Mn6V8CaLiK16H48 [Fm-3m] by r2SCAN+rVV10 => conventional cell volume (320 atoms) 3891 Å³
Sb2S3 [R-3m] by PET-OMat-S+D3(BJ) (machine-learned potential) => volume of the conventional unit cell (hexagonal axes) 357.9 Å³, number of atoms in the cell 15, volume per atom 23.86 Å³
Be2Zn5S7 [R3m] by HSE06 => volume of the conventional unit cell (hexagonal axes) 770.5 Å³, number of atoms in the cell 42
Cs4Cu3(SeO3)4 [P-1] by r2SCAN+rVV10 => unit cell volume 471.0 Å³, number of atoms in the cell 23
RhPdZnAl intermetallic [P4mm] by PET-MAD-S 1.6 (machine-learned potential) => volume of the unit cell 54.66 Å³, number of atoms in the cell 4
löllingite-type RuAs2 by LAK => cell volume (6 atoms) 105.3 Å³, volume per atom 17.55 Å³
HfZr3N4 [Cmmm] by PBEsol => cell volume V (16 atoms) 187.1 Å³
VCu2Zn intermetallic [P4/mmm] by MACE-MPA-0 (machine-learned potential) => unit cell volume 50.85 Å³, number of formula units Z 1
OsPdBi intermetallic [F-43m] by r2SCAN-L => conventional cell volume (Z = 4) 248.3 Å³
Nb5Ge4 [Pnma] by PBEsol => volume of the conventional unit cell 590.8 Å³, number of formula units Z 4
GaBiS4 (gallium bismuth sulfide) [Cmmm] by SevenNet-l3i5 (machine-learned potential) => conventional cell volume 280.0 Å³, number of atoms in the cell 12, volume per atom 23.34 Å³
KLu2NbO6 [C2/m] by SevenNet-l3i5 (machine-learned potential) => unit cell volume (40 atoms) 548.9 Å³
WMoSe2Te2 [Imm2] by PET-OMat-S+D3(BJ) (machine-learned potential) => unit cell volume 534.0 Å³, number of atoms in the cell 24
Zn8Ta7O28P [Cm] by r2SCANh => volume of the conventional unit cell (Z = 2) 1151 Å³, volume per atom 13.08 Å³
RbLa2Br5 [I4/mcm] by r2SCAN+rVV10 => unit cell volume (32 atoms) 999.0 Å³
HfCuAl2 intermetallic [P4/mmm] by r²SCAN => unit-cell volume 63.32 Å³, number of formula units Z 1, volume per atom 15.83 Å³
PtVO4 (platinum vanadium oxide) [I41md] by r²SCAN => conventional cell volume 248.4 Å³, number of formula units Z 4, volume per atom 10.35 Å³
Pb2BiNbO6 (lead bismuth niobium oxide) [P4/mmm] by PET-OMat-S (machine-learned potential) => volume of the conventional unit cell 157.5 Å³, number of formula units Z 1
B5N3Sb2 [Imm2] by PBEsol+SOC => volume of the unit cell (Z = 2) 212.5 Å³
Pt4Cu3B3 (platinum copper boride) [I-43d] by r²SCAN => unit cell volume 470.8 Å³, number of formula units Z 4, volume per atom 11.77 Å³
BaPd2InSi (barium palladium indium silicide) [P4/nmm] by r²SCAN => unit-cell volume (10 atoms) 219.4 Å³
Ge4SiC5 [R3m] by GFN1-xTB (tight binding) => unit cell volume (hexagonal axes, 30 atoms) 391.2 Å³
Al2SnSe (aluminum tin selenide) [I-42d] by SevenNet-0 (machine-learned potential) => conventional cell volume 419.6 Å³, number of atoms in the cell 16
TiCoNiSi6 (titanium cobalt nickel silicide) [I4mm] by PBE => unit cell volume 256.8 Å³, number of formula units Z 2
Cs3RbAu2Bi2 [Pm] by MACE-MPA-0 (machine-learned potential) (remark: doubtful: it relaxed to a cell whose proportions differ from the given one's by over 8%) => unit cell volume 356.4 Å³, number of atoms in the cell 8
NaInTe2 (sodium indium telluride) [I4/mcm] by HSE06 => unit-cell volume 503.4 Å³, number of formula units Z 4
Ba4KB3N6 [Im-3m] by r²SCAN => volume of the unit cell 521.6 Å³, number of formula units Z 2, volume per atom 18.63 Å³
Na2Zn9Al8 [R-3m] by r²SCAN => unit cell volume (hexagonal axes, 57 atoms) 943.9 Å³
Na2Pd6P (sodium palladium phosphide) [Fm-3m] by r²SCAN => unit cell volume 589.7 Å³, number of atoms in the cell 36
CrNiF6 (chromium nickel fluoride) [R-3] by r2SCAN+rVV10 => conventional cell volume (hexagonal axes) 264.5 Å³, number of atoms in the cell 24
Cr2F5 [C2/c] by r²SCAN => cell volume 356.4 Å³, number of formula units Z 4
Zn7Se2Te5 [R3m] by HSE06 => unit cell volume (hexagonal axes) 1147 Å³, number of formula units Z 3